DFT results

ScZrNi4In2 in P-6m2 was studied in r2SCAN, where its permittivity at 633 nm (ε1) equals 1.5 and its permittivity at 633 nm (ε2) equals 11.
Y2CoPdC in P4/mmm, No. 123 was studied in r2SCAN, where its calculated band gap equals 0.00 eV.
MnIn4SnS8 in R3m (at 600 K) was studied in r2SCAN (remark: metallic, and in good metals electrons carry most of the heat; the lattice part leaves out scattering by electrons, so may be too high), where its lattice thermal conductivity equals 1.2 W/(m K), its isotopically pure lattice thermal conductivity equals 1.2 W/(m K), its lattice thermal conductivity in 100 nm grains equals 0.91 W/(m K), its lattice thermal diffusivity equals 0.66 mm²/s, its isochoric heat capacity equals 1.76 MJ/(m³ K) and its heat capacity weighted anharmonic linewidth percent of frequency equals 7.3.
zirconium nitride chloride in R-3m, No. 166 (T = 300 K) was studied in r2SCAN+rVV10, where its lattice thermal conductivity within one 100 nm grain (a) equals 13 W/(m K), its lattice thermal conductivity within one 100 nm grain (b) equals 13 W/(m K) and its lattice thermal conductivity within one 100 nm grain (c) equals 0.84 W/(m K).
Ti6NiGe2 in P-62m was studied in r2SCAN, where its magnetic moment equals 0.00 μB/atom.
Within r2SCAN + SOC, Tl2CdBr2Cl2 in Ama2 is found to have a valence spin splitting of 3 meV, a valence spin splitting coefficient α of 0.12 eV Å, a conduction spin splitting of 150 meV and a conduction spin splitting coefficient α of 0.75 eV Å.
Within r2SCAN, Ti2VGa3 in Immm, No. 71 is found to have an electrons per atom (filled shells, Ga 4p) of 2.5 and a band centre from the Fermi level (filled shells, Ga 4p) of -2.98 eV.
TaAsO5 in P4/nmm, No. 129 (-2.4% [110] uniaxial strain) was studied in r2SCAN, where its calculated smallest direct gap equals 4.860 eV.
Within HSE06, HfGeSe6 in C2/m is found to have a calculated least direct gap of 0.68 eV, a calculated band gap with spin-orbit coupling of 0.65 eV and a calculated least direct gap with spin-orbit coupling of 0.65 eV.
Ba2SrMg2As4 in C2/m, No. 12 was studied in PBEsol, where its bulk modulus equals 43 GPa.
Within HSE06, the (110) surface of Rb2PbO3 in Pnma (7.9 Å film) is found to have a calculated smallest direct gap of 3.197 eV.
C5H4N4O in C2/c, No. 15 was studied in r2SCAN+rVV10, where its mean Bader basin volume (C) equals 9.2 Å³, its mean Bader basin volume (H) equals 4.7 Å³, its mean Bader basin volume (O) equals 16.5 Å³ and its mean Bader basin volume (N) equals 12.5 Å³.
LaGa2Al2 in I4/mmm was studied in r2SCAN, where its plasma frequency equals 5.21 eV, its rms Fermi velocity equals 6.97 ×10⁵ m/s, its resistivity times mean free path equals 13.3 ×10⁻¹⁶ Ω m², its lowest plasma frequency equals 4.76 eV, its highest plasma frequency equals 6.02 eV and its resistivity times mean free path along best axis equals 10.0 ×10⁻¹⁶ Ω m².
Within r2SCAN, praseodymium gallate in Pnma, No. 62 (T = 300 K) is found to have a cubic forces at classical thermal displacements percent of harmonic of 14, a four phonon percent of heat carrying phonons scattering of 5 and a tunnelling percent of conductivity of 9.
RbMnF4 in P2_1/c, No. 14 was studied in r2SCAN+U, where its mean Bader basin volume (Rb) equals 24.8 Å³, its mean Bader basin volume (Mn) equals 7.8 Å³ and its mean Bader basin volume (F) equals 14.9 Å³.
Within HSE06 + SOC, RbAuI3 in C2/m, No. 12 is found to have a undoped Seebeck coefficient (best conducting, 600 K) of -445 μV/K, a undoped Seebeck coefficient (best conducting, 900 K) of -309 μV/K, a undoped Seebeck coefficient (second, 600 K) of 28 μV/K, a undoped Seebeck coefficient (second, 900 K) of -46 μV/K, a undoped Seebeck coefficient (third, 600 K) of 850 μV/K and a undoped Seebeck coefficient (third, 900 K) of 616 μV/K.
Ba6RhPd in P-31c, No. 163 was studied in r2SCAN, where its states at the Fermi level equals 0.66 per eV per atom.
Y4NiIr2 in R-3m, No. 166 was studied in r2SCAN, where its states at the Fermi level per eV per atom of its element (Y 4d) equals 0.45, its states at the Fermi level per eV per atom of its element (Ni 3d) equals 0.22 and its states at the Fermi level per eV per atom of its element (Ir 5d) equals 0.16.
Within HSE12s, BaZnAlGa2 in Imm2, No. 44 is found to have a calculated band gap of 0.00 eV.
CuAg2Au8 in C2/m, No. 12 was studied in r2SCAN, where its field gradient Vzz (Ag) equals -1.05 ×10²¹ V/m² and its field gradient's asymmetry (Ag) equals 0.26.
AgCdInSe3 in Cm (at 300 K) was studied in r2SCAN+rVV10, where its median free path (heat carriers) equals 5.9 nm, its median speed (heat carriers) equals 1.4 km/s and its median lifetime (heat carriers) equals 5.3 ps.
K2Na2TiTe4 in C222, No. 21 (+1% equibiaxial strain in (100)) was studied in r2SCAN, where its energy relative to the unstrained cell equals 0.361 meV/atom and its mean in-plane stress, positive in tension equals 0.141 GPa.
Within r2SCAN+rVV10, GaSiPS in P3m1, No. 156 is found to have an electron mass (in the ab plane) of 0.42 m_e and an electron mass (along c) of 0.68 m_e.
Within r2SCAN, Pd8SiP2 in C2/m, No. 12 is found to have an electrons per atom (filled shells, Pd 4d) of 9.2, a band centre from the Fermi level (filled shells, Pd 4d) of -3.35 eV, an electrons per atom (filled shells, Si 3p) of 2.8, a band centre from the Fermi level (filled shells, Si 3p) of -4.31 eV, an electrons per atom (filled shells, P 3p) of 3.4 and a band centre from the Fermi level (filled shells, P 3p) of -5.42 eV.